Simulation summary

Ge2SiS6 (Ibam), electrons by r2SCAN + spin-orbit coupling → thermoelectric power (TEP) at 900 K with doping of 1e+18 per cubic centimetre -699 μV K⁻¹, thermoelectric power (TEP) at 900 K with doping of 1e+19 per cubic centimetre -501 μV K⁻¹, thermoelectric power (TEP) at 900 K with doping of 1e+20 per cubic centimetre -304 μV K⁻¹, thermoelectric power (TEP) at 900 K with doping of 1e+21 per cubic centimetre -120 μV K⁻¹
Ga2Al2GeO8 (C2/m), at 600 K by r2SCAN → κ_ph ∥ a 5.9 W/m·K, lattice thermal conductivity along [010] 15 W/m·K, lattice thermal conductivity along the c axis 7.6 W/m·K
C3H2CuN7 (P21/c) by r2SCAN+rVV10 → calculated smallest direct gap 2.31 eV
Zn4OTe3 (No. 215) by PET-OMAD-S (machine-learned potential) → wavenumber of the lowest-lying optical phonon at the Brillouin zone centre (negative if imaginary) 64.11 cm^-1
MgPtCd (No. 194) by r2SCAN → rigidity modulus 29 GPa, Young's modulus of elasticity 79 GPa
Ba2CoOsO6 (No. 225) by AM05 (remark: not the ground state; doubtful: it includes the strain energy of another functional's geometry) → formation enthalpy -1.7 eV per atom
MgSb2 (No. 71) by r2SCAN+rVV10 → DOS at E_F 0.37 per eV per atom
BeZnSi2As4 (I-4), C on As's site, in the growth that favours it most by r2SCAN with HSE06 band edges → defect formation energy of the 0 charge state for E_F at the valence band edge 2.46 eV, defect formation energy of the -1 charge state for E_F at the valence band edge 2.51 eV
tetragonal Sr2Nb5O9(001) on cubic ZnSe(110) by r2SCAN+rVV10 (remark: this method failed a lab check: work of separation) → ideal work of separation (W_sep) 0.61 J m-2
BaGa4Sb2O12 (No. 87) by HSE06 → calculated smallest direct gap 4.52 eV, calculated band gap including spin-orbit coupling 4.52 eV, calculated lowest direct bandgap including spin-orbit interaction 4.52 eV
FePd2Ni6 (No. 12), (001) surface plane, 10.8 Å thick by r2SCAN → net spin moment 0.9 μB/atom
Sc2CoSn2 (No. 72) by r2SCAN → N_3d(E_F) of Sc in states/(eV·Sc atom) 0.60, N_3d(E_F) of Co in states/(eV·Co atom) 0.44, N_5s(E_F) of Sn in states/(eV·Sn atom) 0.015, N_5p(E_F) of Sn in states/(eV·Sn atom) 0.28
CaAg5Mg (I-4m2) by LAK → cell volume per atom 22 A^3/atom
Ru2RhNiAl4 (Pmm2) by PBEsol → Debye temperature from elastic wave velocities 558.1 K
LaTi4N6 (No. 63) by r2SCAN → ⟨q_Bader⟩(La) 1.84 e, ⟨q_Bader⟩(Ti) 2.00 e, ⟨q_Bader⟩(N) -1.64 e
α-Pt2Si(100) on monoclinic TaON(111) by r2SCAN+rVV10 → shortest nearest-neighbor distance across the interface 1.76 Å, dipole potential step across the interface 0.545 eV
Rb2ScPuTe4 (P2/m) by HSE06 → calculated bandgap energy 1.7 eV
Zr2WSi2 (No. 127) by PET-OMAD-S (machine-learned potential) → G_VRH 94.68 GPa, modulus of elasticity (Hill average) 237.9 GPa, second-order elastic constant C11 286.9 GPa, second-order elastic constant C12 136.7 GPa, second-order elastic constant C13 106.4 GPa, second-order elastic constant C33 215.8 GPa
WC-type MoP(10-11) on β′-TaRu(101) by r2SCAN+rVV10 → ideal work of separation (W_sep) 4.42 J m-2, shortest nearest-neighbor distance across the interface 2.48 Å, contact potential difference -0.33 eV
VMo2Se4Te2 (No. 156) by r2SCAN+rVV10 → net spin moment 0.1 μB/atom
CaAcPTe (No. 160) by r2SCAN+rVV10 → energy offset between the first and second valence bands 0.00 eV
Tl9CeTe6 (I4/m) by r2SCAN+rVV10 → magnetic moment at the Ce site 1.05 μ_B
InAs (P42/mnm), (001) surface, 8.6 Å film by HSE06 → average nearest-neighbour interatomic distance 2.593 Å, slab thickness between the outermost nuclei 6.944 Å, minimum interatomic distance 2.573 Å
Ba6Ni5O15 (R32) by r2SCAN+U → rigidity modulus 51 GPa, Young's modulus of elasticity 133 GPa
Mg2PdZn (Cmcm) by r2SCAN → bulk modulus K 76 GPa
MgHfPt2 (No. 123) by r2SCAN → ε_1 at 633 nm -5.2, imaginary dielectric function ε_2(633 nm) 10
La8RhGe5 (I-4), neutral N interstitial, 28-atom cell, from the pure elements by r2SCAN → formation energy -1.8 eV
MnNi2InN (No. 123) by r2SCAN → wavelength at the reflectance minimum 440 nm, reflectance at the local minimum of the reflection spectrum 42 %
Ba2La2Mn4O11 (No. 65), temp. 300 K by r2SCAN+U → phonon thermal conductivity 4.1 W/m·K, lattice thermal conductivity κ_l in the absence of isotopic disorder 4.1 W/m·K, lattice thermal conductivity of a polycrystal with 100 nm grains 3.0 W/m·K, lattice thermal diffusivity (D_lat) 1.6 mm²/s, heat capacity at constant volume (C_v) 2.64 MJ/(m³ K), heat-capacity-weighted anharmonic linewidth (% of frequency) 2.5
Cu2O3 (Fdd2), at 600 K by r2SCAN → phonon frequency below which 50% of the heat is carried for a grain size of 100 nm 102 cm^-1, phonon frequency below which 90% of the heat is carried for a grain size of 100 nm 215 cm^-1
HfTaFe2 (No. 123) by r2SCAN → bare intraband plasma frequency ħω_p 3.99 eV, energy of the lowest-lying plasmon 20.29 eV, solar absorptance of an opaque sample 44 %, T_vis of a 10 nm film 19 %, average interband contribution to Im(ε) in the 800–2500 nm range 28
MnHf3Te8 (No. 166) by r2SCAN+rVV10 → N_3d(E_F) of Mn in states/(eV·Mn atom) 0.33, N_5d(E_F) of Hf in states/(eV·Hf atom) 0.17, N_5s(E_F) of Te in states/(eV·Te atom) 0.004, N_5p(E_F) of Te in states/(eV·Te atom) 0.32